Computed values

Crystal  Space group  Method  Enthalpy of mixing ΔH<sub>mix</sub> from the R-3m end members RbBrF<sub>2</sub> and CsBrF<sub>2</sub> [meV/atom]
RbCs<sub>2</sub>Br<sub>3</sub>F<sub>6</sub>  C2/m  r2SCANh  0.302